HSE06 gives yttrium(III) selenide (Y2Se3) (space group Ia-3) (carriers: holes) a hole mass in HSE06, in the lightest direction of 0.99 mₑ, a hole mass in HSE06, in the heaviest direction of 0.99 mₑ, an assured density-of-states mass of the holes in HSE06 of 1.38 mₑ, a complexity factor of the holes in HSE06 of 1.7, an assured complexity factor of the holes in HSE06 of 1.7 and a least vertical distance from the holes' band to the next, near its edge, in HSE06 of 0.00 eV.